First-principles data

We ran DFT (r2SCAN) on PtAuSb₄ (space group P2₁/c, No. 14) and found that its Pt 5d partial density of states at the Fermi level per eV per Pt atom is 0.29, its Au 5d partial density of states at the Fermi level per eV per Au atom is 0.20, its Sb 5s partial density of states at the Fermi level per eV per Sb atom is 0.082 and its Sb 5p partial density of states at the Fermi level per eV per Sb atom is 0.39.
When Cs₃RbSn₄Bi₄ (space group Cm, No. 8) is calculated with DFT (PBEsol), the ΔE_f is -0.29 eV atom⁻¹.
When a complex of a Be dopant on an In site and a Cd dopant on an In site in InP is calculated with hybrid DFT (HSE06), the E_bind (E_F = E_v + E_g/2, energy released on pairing) is -0.27 eV and the E_bind (n-type limit, E_F = E_c, energy released on pairing) is -0.27 eV.
We ran DFT (r2SCAN) on CdP2 (space group P21/c) and found that its first-order pressure coefficient of the electronic gap is 22.8 meV/GPa, its calculated change in band gap per unit volumetric strain is -1.35 eV, its calculated change in the smallest direct energy gap per unit volumetric strain is -1.35 eV and its bulk modulus B is 59.3 GPa.
We ran EAM (force field) on TaAg2Cu3 (space group P4mm) (at 16 GPa) (remark: doubtful: it relaxed to a cell whose proportions differ from the given one's by over 8%) and found that its lowest optical phonon frequency at Γ (imaginary shown as negative) is 71.64 cm⁻¹.
We ran HSE06+D3 on CdSn₃Zn₂O₆ (space group Pm, No. 6) and found that its cell parameter a is 6.584 Å, its unit-cell parameter b is 3.360 Å and its cell length c is 9.511 Å.
We ran DFT (r2SCAN) on Y2CuZn3Al4 (space group P-4m2) and found that its Y 4d orbital occupancy per atom is 2.4, its band center ε_4d − E_F of occupied Y states is -2.09 eV, its Cu 3d orbital occupancy per atom is 9.7, its band center ε_3d − E_F of occupied Cu states is -3.42 eV, its Zn 3d orbital occupancy per atom is 9.9 and its band center ε_3d − E_F of occupied Zn states is -7.79 eV.
When Pt3TeO8 (space group P63mc) is calculated with DFT (r2SCAN), the electric field gradient V_zz at Te is -26.5 ×10²¹ V/m² and the Te-site field-gradient asymmetry parameter is 0.00.
We ran PBE0 on RbBrCl2 (space group R-3m) and found that its lowest optical phonon frequency at Γ (imaginary shown as negative) is 44.43 cm⁻¹.
We ran DFT (r2SCAN) on PtSi₃P₂ (space group P1, No. 1) and found that its static dielectric constant is 18.2.
When ZnMnSnO₄ (space group Imma, No. 74) is calculated with r²SCAN+U, the Néel temperature is 32 K, the magnetic ordering temperature in the mean-field approximation is 72 K, the Weiss constant θ is -92 K, the magnon bandwidth W is 7.6 meV, the speed of the fastest magnons is 3.5 km/s and the smallest spin wave velocity is 0.84 km/s.
When Mg2Zn2SeTe3 (space group P-4m2) is calculated with MACE-MPA-0 (machine-learned potential), the C44 is 22.00 GPa, the VRH Poisson's ratio is 0.326, the longitudinal sound velocity v_l (polycrystalline) is 3.841 km/s, the v_t (polycrystal) is 1.954 km/s and the Θ_D (elastic) is 208.7 K.
We ran hybrid DFT (HSE06) on a F dopant on a Te site in Zn₄Te₃Se (space group P-43m, No. 215) and found that its ε(-1/+1) − E_v is 1.46 eV and its E_c − ε(-1/+1) is 0.63 eV.
When Y₂O₂(SO₄) (space group C2/c, No. 15) is calculated with DFT (r2SCAN), the highest lattice vibrational frequency is 1240 cm⁻¹, the highest LO phonon frequency at Γ is 1239 cm⁻¹, the average phonon frequency ⟨ω⟩ is 444 cm⁻¹, the Debye temperature from the mean phonon frequency is 852 K, the largest gap in the vibrational density of states (VDOS) is 325 cm⁻¹ and the vibrational energy at 0 K is 82.6 meV atom⁻¹. Measurements on Y2O2(SO4) (C2/c) find a Debye temperature of 360 K (powder, calorimetric, common value for Y, La and Eu compounds, +/-50 K, heat-pulse calorimetry).
We ran r²SCAN+SOC on Cs₃Sr₂PaSe₆ (space group C2/m, No. 12) and found that its valence-band spin splitting is 0.00 meV, its k-linear spin-splitting coefficient of the valence band is 0.00 eV Å, its magnitude of the conduction-band spin splitting is 0.00 meV and its CB spin-splitting coefficient α is 0.00 eV Å.
We ran r²SCAN+U on Fe₉O₁₄ (space group P-1, No. 2) and found that its ΔE_f is -1.62 eV atom⁻¹.